formula; symmetry; theory; result
ZnRh4Ti5; #123; DFT-r2SCAN; "bare intraband plasma frequency ħω_p 4.60 eV; smallest principal value of unscreened ħω_p 2.71 eV; lowest plasmon energy 12.16 eV; plasmonic figure of merit −ε′/ε″ at 633 nm 0.02; fraction of incident sunlight absorbed by an opaque specimen 43 %; daylight transmittance of a 10 nm film 33 %"
GaZnAg6Sr2; #12; DFT-r2SCAN; "bare intraband plasma frequency ħω_p 4.14 eV; smallest principal value of unscreened ħω_p 3.52 eV; lowest plasmon energy 7.84 eV; plasmonic figure of merit −ε′/ε″ at 633 nm 0.91; fraction of incident sunlight absorbed by an opaque specimen 27 %; daylight transmittance of a 10 nm film 35 %"
Sc2Mg2Ni3; R-3m; DFT-r2SCAN; "bare intraband plasma frequency ħω_p 4.15 eV; smallest principal value of unscreened ħω_p 3.62 eV; lowest plasmon energy 13.12 eV; plasmonic figure of merit −ε′/ε″ at 633 nm 0.48; fraction of incident sunlight absorbed by an opaque specimen 40 %; daylight transmittance of a 10 nm film 35 %"
Pt4Pd5Si4; #87; DFT-r2SCAN; "bare intraband plasma frequency ħω_p 3.91 eV; smallest principal value of unscreened ħω_p 3.33 eV; lowest plasmon energy 19.24 eV; plasmonic figure of merit −ε′/ε″ at 633 nm 0.16; fraction of incident sunlight absorbed by an opaque specimen 41 %; daylight transmittance of a 10 nm film 25 %"
InCu8Mg3; #160; DFT-r2SCAN; "bare intraband plasma frequency ħω_p 6.24 eV; smallest principal value of unscreened ħω_p 6.00 eV; lowest plasmon energy 11.76 eV; plasmonic figure of merit −ε′/ε″ at 633 nm 0.84; fraction of incident sunlight absorbed by an opaque specimen 22 %; daylight transmittance of a 10 nm film 32 %"
Ti6NiTe2; P-62m; DFT-r2SCAN; "bare intraband plasma frequency ħω_p 2.47 eV; smallest principal value of unscreened ħω_p 0.92 eV; lowest plasmon energy 17.82 eV; plasmonic figure of merit −ε′/ε″ at 633 nm 0.05; fraction of incident sunlight absorbed by an opaque specimen 43 %; daylight transmittance of a 10 nm film 25 %"
dibismuth tetroxide (BiO2); #141; DFT-r2SCAN; "bare intraband plasma frequency ħω_p 3.07 eV; smallest principal value of unscreened ħω_p 2.15 eV; lowest plasmon energy 1.71 eV; photon-energy span of the clear window above the plasmon 0.67 eV; fraction of incident sunlight absorbed by an opaque specimen 66 %; daylight transmittance of a 10 nm film 92 %"
NiAsS; P213; DFT-r2SCAN; "bare intraband plasma frequency ħω_p 2.98 eV; lowest plasmon energy 6.69 eV; fraction of incident sunlight absorbed by an opaque specimen 50 %; daylight transmittance of a 10 nm film 30 %; average interband dielectric loss factor ε″ over the 800–2500 nm band 23"
RhSn4; I41/acd; DFT-r2SCAN; "bare intraband plasma frequency ħω_p 3.93 eV; smallest principal value of unscreened ħω_p 3.79 eV; lowest plasmon energy 14.76 eV; plasmonic figure of merit −ε′/ε″ at 633 nm 0.05; fraction of incident sunlight absorbed by an opaque specimen 36 %; daylight transmittance of a 10 nm film 14 %"
Zn4Au3Ca2Ge; #115; DFT-r2SCAN; "bare intraband plasma frequency ħω_p 5.12 eV; smallest principal value of unscreened ħω_p 2.84 eV; lowest plasmon energy 11.15 eV; plasmonic figure of merit −ε′/ε″ at 633 nm 0.79; fraction of incident sunlight absorbed by an opaque specimen 27 %; daylight transmittance of a 10 nm film 25 %"
ZnCo4Fe3; #123; DFT-r2SCAN; "bare intraband plasma frequency ħω_p 5.85 eV; smallest principal value of unscreened ħω_p 5.77 eV; lowest plasmon energy 15.57 eV; plasmonic figure of merit −ε′/ε″ at 633 nm 0.09; fraction of incident sunlight absorbed by an opaque specimen 39 %; daylight transmittance of a 10 nm film 20 %"
Zn4AuAg5; #12; DFT-r2SCAN; "bare intraband plasma frequency ħω_p 6.16 eV; smallest principal value of unscreened ħω_p 5.77 eV; plasmonic figure of merit −ε′/ε″ at 633 nm 1.2; fraction of incident sunlight absorbed by an opaque specimen 21 %; daylight transmittance of a 10 nm film 24 %; hyperbolic window width 0.00 eV"
Y2ScPd9; P4/mmm; DFT-r2SCAN; "bare intraband plasma frequency ħω_p 4.44 eV; smallest principal value of unscreened ħω_p 4.31 eV; lowest plasmon energy 9.11 eV; fraction of incident sunlight absorbed by an opaque specimen 49 %; daylight transmittance of a 10 nm film 16 %; hyperbolic window width 0.00 eV"
Ir4TaLa2Si3; #115; DFT-r2SCAN; "bare intraband plasma frequency ħω_p 2.39 eV; smallest principal value of unscreened ħω_p 1.30 eV; lowest plasmon energy 16.23 eV; fraction of incident sunlight absorbed by an opaque specimen 52 %; daylight transmittance of a 10 nm film 31 %; hyperbolic window width 0.00 eV"
AlPt4La2Si3; #115; DFT-r2SCAN; "bare intraband plasma frequency ħω_p 4.31 eV; smallest principal value of unscreened ħω_p 2.20 eV; lowest plasmon energy 15.62 eV; plasmonic figure of merit −ε′/ε″ at 633 nm 0.25; fraction of incident sunlight absorbed by an opaque specimen 42 %; daylight transmittance of a 10 nm film 42 %"
Y2RhSi3; P6/mmm; DFT-r2SCAN; "bare intraband plasma frequency ħω_p 3.56 eV; smallest principal value of unscreened ħω_p 3.33 eV; lowest plasmon energy 16.64 eV; fraction of incident sunlight absorbed by an opaque specimen 49 %; daylight transmittance of a 10 nm film 26 %; hyperbolic window width 0.00 eV"
Sn2Pd8S; #71; DFT-r2SCAN; "bare intraband plasma frequency ħω_p 4.05 eV; smallest principal value of unscreened ħω_p 2.28 eV; plasmonic figure of merit −ε′/ε″ at 633 nm 0.21; fraction of incident sunlight absorbed by an opaque specimen 41 %; daylight transmittance of a 10 nm film 25 %; hyperbolic window width 0.00 eV"
Zr2PtZn; P4/mmm; DFT-r2SCAN; "bare intraband plasma frequency ħω_p 4.68 eV; smallest principal value of unscreened ħω_p 4.40 eV; lowest plasmon energy 13.64 eV; plasmonic figure of merit −ε′/ε″ at 633 nm 0.24; fraction of incident sunlight absorbed by an opaque specimen 41 %; daylight transmittance of a 10 nm film 26 %"
InPd3Ba2; #166; DFT-r2SCAN; "bare intraband plasma frequency ħω_p 3.43 eV; smallest principal value of unscreened ħω_p 3.29 eV; lowest plasmon energy 7.63 eV; fraction of incident sunlight absorbed by an opaque specimen 45 %; daylight transmittance of a 10 nm film 32 %; hyperbolic window width 0.00 eV"
IrTiBa2O6; #225; DFT-r2SCAN; "bare intraband plasma frequency ħω_p 2.16 eV; lowest plasmon energy 0.88 eV; photon-energy span of the clear window above the plasmon 1.22 eV; fraction of incident sunlight absorbed by an opaque specimen 75 %; daylight transmittance of a 10 nm film 59 %; average interband dielectric loss factor ε″ over the 800–2500 nm band 0.17"
In2Au3Ca; #191; DFT-r2SCAN; "bare intraband plasma frequency ħω_p 5.43 eV; smallest principal value of unscreened ħω_p 4.44 eV; lowest plasmon energy 10.88 eV; plasmonic figure of merit −ε′/ε″ at 633 nm 0.77; fraction of incident sunlight absorbed by an opaque specimen 30 %; daylight transmittance of a 10 nm film 32 %"
AuPtY2; #11; DFT-r2SCAN; "bare intraband plasma frequency ħω_p 4.00 eV; smallest principal value of unscreened ħω_p 3.24 eV; lowest plasmon energy 12.17 eV; plasmonic figure of merit −ε′/ε″ at 633 nm 0.61; fraction of incident sunlight absorbed by an opaque specimen 40 %; daylight transmittance of a 10 nm film 44 %"
Al9Ir3Ba2; #63; DFT-r2SCAN; "bare intraband plasma frequency ħω_p 3.05 eV; smallest principal value of unscreened ħω_p 1.21 eV; lowest plasmon energy 13.95 eV; fraction of incident sunlight absorbed by an opaque specimen 51 %; daylight transmittance of a 10 nm film 24 %; hyperbolic window width 0.02 eV"
Al2La3O7; #139; DFT-r2SCAN; "bare intraband plasma frequency ħω_p 1.88 eV; smallest principal value of unscreened ħω_p 0.50 eV; lowest plasmon energy 0.78 eV; threshold photon energy ħω_ib for interband absorption 0.81 eV; photon-energy span of the clear window above the plasmon 0.03 eV; fraction of incident sunlight absorbed by an opaque specimen 81 %"
Ni2Zr3; #127; DFT-r2SCAN; "bare intraband plasma frequency ħω_p 2.97 eV; smallest principal value of unscreened ħω_p 2.31 eV; lowest plasmon energy 15.50 eV; plasmonic figure of merit −ε′/ε″ at 633 nm 0.26; fraction of incident sunlight absorbed by an opaque specimen 37 %; daylight transmittance of a 10 nm film 23 %"
Rh5MoZr6; #65; DFT-r2SCAN; "bare intraband plasma frequency ħω_p 4.28 eV; smallest principal value of unscreened ħω_p 4.12 eV; lowest plasmon energy 11.49 eV; plasmonic figure of merit −ε′/ε″ at 633 nm 0.05; fraction of incident sunlight absorbed by an opaque specimen 40 %; daylight transmittance of a 10 nm film 25 %"
Ga4Zn; #114; DFT-r2SCAN; "bare intraband plasma frequency ħω_p 8.18 eV; smallest principal value of unscreened ħω_p 6.02 eV; lowest plasmon energy 13.35 eV; plasmonic figure of merit −ε′/ε″ at 633 nm 1.7; fraction of incident sunlight absorbed by an opaque specimen 13 %; daylight transmittance of a 10 nm film 10 %"
MnP-type iridium monosilicide; -; DFT-r2SCAN; "bare intraband plasma frequency ħω_p 3.80 eV; smallest principal value of unscreened ħω_p 1.85 eV; lowest plasmon energy 23.51 eV; fraction of incident sunlight absorbed by an opaque specimen 58 %; daylight transmittance of a 10 nm film 39 %; hyperbolic window width 0.58 eV"
FeCr5; #65; DFT-r2SCAN; "bare intraband plasma frequency ħω_p 2.36 eV; smallest principal value of unscreened ħω_p 2.18 eV; lowest plasmon energy 15.96 eV; fraction of incident sunlight absorbed by an opaque specimen 45 %; daylight transmittance of a 10 nm film 13 %; hyperbolic window width 0.00 eV"
Ta2RhPd6; C2/m; DFT-r2SCAN; "bare intraband plasma frequency ħω_p 3.43 eV; smallest principal value of unscreened ħω_p 2.90 eV; lowest plasmon energy 10.06 eV; fraction of incident sunlight absorbed by an opaque specimen 40 %; daylight transmittance of a 10 nm film 17 %; hyperbolic window width 0.00 eV"
Ir7Sc3B2; #65; DFT-r2SCAN; "bare intraband plasma frequency ħω_p 2.75 eV; smallest principal value of unscreened ħω_p 2.16 eV; lowest plasmon energy 14.56 eV; fraction of incident sunlight absorbed by an opaque specimen 46 %; daylight transmittance of a 10 nm film 19 %; hyperbolic window width 0.00 eV"
PdSrGe; #109; DFT-r2SCAN; "bare intraband plasma frequency ħω_p 2.81 eV; smallest principal value of unscreened ħω_p 2.75 eV; lowest plasmon energy 12.48 eV; plasmonic figure of merit −ε′/ε″ at 633 nm 0.29; fraction of incident sunlight absorbed by an opaque specimen 45 %"